First-principles data

With r²SCAN, we obtain for dilute-limit Si incorporation in cubic TaW7 in Im-3m (remark: it replaces W; with a chemical potential of 0.0 eV for the replaced atom) a solution enthalpy referenced to the pure solute element of 0.58 eV. With r²SCAN, we obtain for dilute-limit Cu incorporation in cubic Hf3Al3N in Fd-3m (remark: it replaces Al; with a chemical potential of -0.55 eV for the replaced atom) a solution enthalpy referenced to the pure solute element of -0.91 eV. With r²SCAN, we obtain for a dilute Nb solute in MnP-type PdGe in Pnma (remark: it replaces Pd; with a chemical potential of -0.84 eV for the replaced atom) a solution enthalpy referenced to the pure solute element of 0.02 eV. With r²SCAN, we obtain for dilute-limit P incorporation in cubic SrPtGe in P2_13 (remark: it replaces Ge; with a chemical potential of -1.19 eV for the replaced atom) a solution enthalpy referenced to the pure solute element of -2.00 eV. Calculations on dilute-limit Cu incorporation in cubic Nb3Al2C in P4_132 with r²SCAN (remark: it replaces Al; with a chemical potential of -0.69 eV for the replaced atom) yield a solution enthalpy referenced to the pure solute element of -0.22 eV. With r²SCAN, we obtain for dilute-limit Si incorporation in hexagonal Y5Sn3 in P6_3/mcm (remark: it replaces Sn; with a chemical potential of -2.31 eV for the replaced atom) a solution enthalpy referenced to the pure solute element of -1.92 eV. With r²SCAN, we obtain for dilute-limit Sb incorporation in alpha-zirconium monosilicide in Pnma (remark: it replaces Si; with a chemical potential of -1.24 eV for the replaced atom) a solution enthalpy referenced to the pure solute element of 0.32 eV.